First-principles data

Q: What does r2SCAN with spin–orbit coupling give for CaGaSb [Pnma]?
A: The valence spin splitting is 0.00 meV, the valence spin splitting coefficient α is 0.00 eV Å, the conduction spin splitting is 0.00 meV and the conduction spin splitting coefficient α is 0.00 eV Å.